Simulation summary

Calculations on Mg4Te3Se (P-4m2) (gap: G0W0) with MPB, on r2SCAN+rVV10 with the gap of G0W0@r2SCAN yield a shortest anomalous-dispersion wavelength λ_min of a waveguide of 724 nm. Calculations on Ba2SrB6O12 (R-3c) with DFT-r2SCAN yield an average Bader volume per Ba atom of 25.3 Å3, an average Bader volume per Sr atom of 17.4 Å3, an average Bader volume per B atom of 1.6 Å3 and an average Bader volume per O atom of 16.7 Å3. Calculations on Cs5Nb2S4Cl9 (Immm, #71) with DFT-HSE06 yield a calculated smallest valence-to-conduction band separation at the same k-point of 2.69 eV and a bandgap calculated with spin–orbit coupling (SOC) of 2.68 eV. Calculations on H_{i} in Bi3ScO6 (R-3, #148) with DFT-HSE06 yield an ε(+/-) − Ev of 2.62 eV and an Ec − ε(+/-) of 0.84 eV.